Computed values

Task: estimate the r2SCAN meta-GGA result for hexagonal intermetallic LuPdIn (space group P$\bar{6}$2m).
Answer: cell volume V (Z = 3) 186.5 Å³

Task: estimate the DFT (PBEsol) result for orthorhombic titanium selenide TiSe (space group Pnma).
Answer: unit cell volume (Z = 4) 134.8 Å³